Calculated properties

1. NaLa2BiSeS [P-3m1]: rev-vdW-DF2 unit-cell volume (Z = 2) 356.4 Å³
2. Ca2N [R-3m]: r2SCAN cell volume V (hexagonal axes, Z = 3) 217.0 Å³